DFT results

crystal; space group; method; electronic permittivity by r2SCAN; experiment
Rb2In2As2O; C2/m; r2SCAN meta-GGA; 6.47; -
LiTaO2; P63/mmc; r2SCAN meta-GGA; 7.33; -
ThOSe; P4/nmm; r2SCAN meta-GGA; 7.52; -
RuOsSi4; Cmce; r2SCAN meta-GGA; 16.54; -
Na2SbBr5; P-1; r2SCAN meta-GGA; 3.82; -
CaZrTi2O7; P-1; r2SCAN meta-GGA; 5.20; -
2H-MoSe2; P63/mmc; r2SCAN meta-GGA; 13.11; electronic permittivity 17.1 (2H, in the basal plane, infrared reflectivity)
KSrBiTeO6; P-1; r2SCAN meta-GGA; 4.66; -
Zn2SnGeP4; I-4; r2SCAN meta-GGA; 10.56; -